Calculated properties

At the r2SCAN+rVV10 level, GaZrBr₇ [Pc] shows a number of electrons in occupied 4s states per Ga atom of 1.0, a Ga 4s-band center vs. VBM (occupied states) of -7.22 eV, a number of electrons in occupied 4p states per Ga atom of 1.6, a number of electrons in occupied 4d states per Zr atom of 2.5, a number of electrons in occupied 4p states per Br atom of 5.3 and a Br 4p-band center vs. VBM (occupied states) of -1.44 eV. According to r2SCAN+rVV10, a Fm3̄m Ir(111)/P6₃/mmc Nb₂AlC(0001) stack has an interfacial work of separation of 6.40 J m⁻², a d_min (film–substrate) of 2.51 Å and a contact potential difference V_CPD of 0.814 eV. At the r²SCAN level, Pd₈Au₂As [P4/mmm] shows a volume-specific absorption cross-section σ_abs/V of a small sphere in H₂O (400–700 nm) of 19 μm²/μm³ and a volume-specific absorption cross-section σ_abs/V of a small sphere in H₂O (700–1350 nm) of 4.5 μm²/μm³. At the r²SCAN level, LaZrRh₂ [P4/mmm] shows a cell volume per atom of 20.1 A^3/atom. At the HSE level, ScTi₂Nb₃Mo₃Ga₃ [Cmm2] shows a density of electronic states g(E) within roughly 0.4 eV on either side of the Fermi level of 0.391 states/eV per atom, a highest Γ-point phonon frequency of the simulation cell of 298.5 cm^-1 and an energy of mixing ΔE_mix (reference states: TiNbMoGa and ScNbMoGa, both in space group P4mm) of 8.767 meV per atom. According to r²SCAN, Y₂ZrIr₂In₃ [Amm2] has a main component Vzz of the EFG tensor at Y of 8.55 ×10²¹ V/m², an asymmetry parameter of the electric field gradient at Y of 0.29, a main component Vzz of the EFG tensor at Zr of 11.2 ×10²¹ V/m², an asymmetry parameter of the electric field gradient at Zr of 0.09, a Zr quadrupolar coupling magnitude of 47.7 MHz and a highest ν_NQR(Zr) of 14.3 MHz. According to r²SCAN, Sc₄MgPd₅ [P4/mmm] has a bulk modulus B0 of 116 GPa. According to r²SCAN, Mn₃As [Cmcm] has a cell volume per atom of 15.3 A^3/atom. According to r2SCAN+rVV10, a P4₂/mnm TiO₂(110)/Cccm SrGa₂Te₄(010) stack has an interfacial work of separation of 0.432 J m⁻², a d_min (film–substrate) of 2.49 Å and a potential step due to the interface dipole of 0.947 eV. According to GGA-PBEsol, Li₂Ni₃Si [R3̄m] has a cell volume per atom of 12.0 A^3/atom. According to r2SCAN+rVV10, Mg2CdZn2Se5 [Imm2] has an energy above the convex hull of 21 meV per atom, an atomization energy per atom of 3.23 eV per atom and a theoretical density of 4.57 g/cm^3. At the r²SCAN level, Cr₆GaAs [R3̄] shows a Ga quadrupolar coupling magnitude of 20.8 MHz, a highest ν_NQR(Ga) of 10.4 MHz, a main component Vzz of the EFG tensor at As of 5.73 ×10²¹ V/m², an asymmetry parameter of the electric field gradient at As of 0.00, an As quadrupolar coupling magnitude of 43.1 MHz and a highest ν_NQR(As) of 21.6 MHz. According to r²SCAN, NiAu2 [I4/mmm] has a Ni 3d partial density of states at the Fermi level per eV per Ni atom of 0.96 and an Au 5d partial density of states at the Fermi level per eV per Au atom of 0.10. According to r²SCAN, Rh₂NiGe [Fm3̄m] (remark: metallic, and in good metals electrons carry most of the heat) has a K/G of 3.09, a longitudinal acoustic velocity of 5.45 km/s, a sound velocity vT (shear mode) of 2.59 km/s, a mean sound velocity vm of 2.92 km/s, a Debye temperature (ΘD) of 369 K and a minimum lattice thermal conductivity κ_min of 1.1 W/mK. At the r²SCAN level, PtCu2Au8 [C2/m] shows an absorptive part ε2 of the interband dielectric function averaged from 800 to 2500 nm of 13. According to r²SCAN, MnNi₅ [Cmmm] has a frequency of the lowest Γ-point optical mode (negative values denote imaginary frequencies) of 188.9 cm^-1. According to r²SCAN, YFe₂Si₂(101) [I4/mmm] (Y termination above Fe) has an E_vac − EF of 2.51 eV. At the r²SCAN level, Sr₂Pt₃CuAl₄ [P4̄m2] shows a Young's modulus of elasticity of 65.0 GPa, a Poisson ratio (ν) of 0.39, a theoretical density of 7.90 g/cm^3, a bulk modulus of 98.1 GPa and a K/G of 4.20. At the r²SCAN level, Sr₄MgAu [P2₁/m] shows a cell volume per atom of 40.6 A^3/atom. According to r2SCAN+U, MgNi₃(P₂O₇)₂ [P2₁/c] has a me* (DOS) of 25 m_0, a CB effective density of states at 300 K of 3.2e+21 per cm³, an energy separation to the next conduction band of the same spin of 0.22 eV, an effective mass of holes of 15 m_0, a hole DOS mass mdh of 13 m_0 and a valence band effective density of states Nv at 300 K of 1.2e+21 per cm³. According to r²SCAN, Sr3Zn4Ga4 [Immm] has an elastic shear modulus of 30.7 GPa, a Young's modulus of elasticity of 76.4 GPa, a Poisson ratio (ν) of 0.25, a theoretical density of 5.31 g/cm^3, a bulk modulus of 49.4 GPa and an AU of 0.35. At the r2SCAN+rVV10 with HSE06 band edges level, a vacancy on the Te sublattice in Ag₂Al₂TeSe₃ [C2] shows a no-phonon line energy for hole trapping by the defect in charge state -1 of 1.53 eV, a relaxation energy for hole capture in charge state -1 of 0.27 eV, a ⟨ħω⟩ (h⁺ capture, initial q = -1) of 23 meV, a classical barrier height Eb for nonradiative h⁺ capture at q = -1 of 1.47 eV, a peak photon energy emitted if hole capture by the -1 charge state is radiative of 1.26 eV and an emission FWHM at 300 K for hole capture in charge state -1 of 0.29 eV. According to r2SCAN+rVV10 with HSE06 band edges, interstitial As in stibioclaudetite (SbAsO₃) (at the allowed chemical potentials that minimize its formation energy) (remark: further charges may be stable) has a charge-state +3 formation energy (EF at the VB maximum) of -2.34 eV, a charge-state +2 formation energy (EF at the VB maximum) of -0.20 eV, a charge-state +1 formation energy (EF at the VB maximum) of 1.25 eV, a charge-state 0 formation energy (EF at the VB maximum) of 3.17 eV and a charge-state -1 formation energy (EF at the VB maximum) of 6.02 eV. According to HSE06 with spin–orbit coupling, Ga₃AsTeSe₂ [Cm] has an intrinsic electrical conductivity in the most conductive direction divided by the relaxation time at 600 K of 0.0012 ×10¹⁸ per Ω m s, an intrinsic electrical conductivity in the most conductive direction divided by the relaxation time at 900 K of 0.035 ×10¹⁸ per Ω m s, an undoped conductivity-to-relaxation-time ratio in the second most conductive principal direction at 600 K of 0.00089 ×10¹⁸ per Ω m s, an undoped conductivity-to-relaxation-time ratio in the second most conductive principal direction at 900 K of 0.026 ×10¹⁸ per Ω m s, a σ3/τ (undoped, 600 K) of 0.00044 ×10¹⁸ per Ω m s and a σ3/τ (undoped, 900 K) of 0.012 ×10¹⁸ per Ω m s. At the r2SCAN+rVV10 level, Y₂Hf₂N₃(011̄5) [R3̄m] shows a surface energy of 1.47 J m⁻². According to HSE06+D3, C₂₀H₁₆Br₂ [P1̄] (at a pressure of 3 GPa) has a computed Eg (direct) of 4.160 eV. According to HSE, orthorhombic silver aluminium oxide(110) (Ag termination above Ag and O, from the bulk band edges) has a valence band maximum below the vacuum level of 6.23 eV. According to r2SCAN with HSE06 band edges, interstitial H in CuZn₂AlSe₄ [I4̄2m] (at the allowed chemical potentials that minimize its formation energy) has a midgap formation energy of 1.99 eV. According to r²SCAN, barium aluminum tantalate [Fm3̄m] (at 300 kelvin) has a force from third-order IFCs as % of that from second-order IFCs at classical thermal displacements of 13, a four-phonon share of heat-carrying phonon scattering in per cent of 4 and a percent of lattice heat conduction due to interband phonon tunneling of 4. According to r2SCAN+U, NiSnF₆ [R3̄] has a m* of holes parallel to the (001) plane of 48 m_0. At the r²SCAN level, Pd₈Zn₂Al [C2/m] shows a main component Vzz of the EFG tensor at Zn of -1.77 ×10²¹ V/m², an asymmetry parameter of the electric field gradient at Zn of 0.03, a Zn quadrupolar coupling magnitude of 5.23 MHz, a highest ν_NQR(Zn) of 1.57 MHz, a main component Vzz of the EFG tensor at Al of -1.08 ×10²¹ V/m² and an asymmetry parameter of the electric field gradient at Al of 0.67. According to r²SCAN, VFeIrGa [F4̄3m] has a largest spin magnetic moment in an atom-centered sphere of 2.42 μB.